Simulation summary

Calculations on a substitutional dysprosium impurity at the indium site in InBr3 [R-3] (at the defect's most favorable μ limit) with r²SCAN+rVV10 with HSE06 band edges yield a formation energy with Fermi level at valence band top (charge 0) of 0.11 eV, a formation energy with Fermi level at valence band top (charge -1) of 3.96 eV and a formation energy with Fermi level at valence band top (charge -2) of 7.92 eV. Calculations on W2MnFe5B2 [P4/mbm] with r2SCAN yield a resistivity times mean free path along worst axis of 19.3 ×10⁻¹⁶ Ω m² and a spin polarisation of current of -10 %.